Formula & Symmetry & Method & Absorption of a small sphere in water (400 to 700 nm) [μm²/μm³] & Absorption of a small sphere in water (700 to 1350 nm) [μm²/μm³] \\
\hline
tetragonal Fe$_6$RhPt & P4/mmm, No. 123 & r2SCAN & 15 & 5.1 \\
orthorhombic Ca$_2$Mg & Cmcm, No. 63 & r2SCAN & 47 & 6.3 \\
rhombohedral Mg$_4$PdPt$_2$Au & R$\bar{3}$m, No. 166 & r2SCAN & 23 & 2.4 \\
tetragonal YPd$_7$Ga$_2$ & I4/mmm, No. 139 & r2SCAN & 16 & 4.2 \\
cubic CmIr$_2$ & Fd$\bar{3}$m, No. 227 & r2SCAN & 12 & 2.9 \\
monoclinic Sc$_6$P$_2$OS$_3$ & C2/m, No. 12 & r2SCAN & 21 & 16 \\
Ca4CuAuN2 & Amm2 & r2SCAN & 23 & 6.5 \\
PaCoAu & Cmcm & r2SCAN & 10 & 4.5 \\
tetragonal LaMg$_2$AuGe & I4mm, No. 107 & r2SCAN & 16 & 4.4 \\
cubic CuAu$_7$ & Fm$\bar{3}$m, No. 225 & r2SCAN & 32 & 0.72 \\
Y2Ni3PtAs4 & P-4m2 & r2SCAN & 17 & 6.2 \\
tetragonal BaAg$_2$Sn$_2$ & I4/mmm, No. 139 & r2SCAN & 29 & 4.5 \\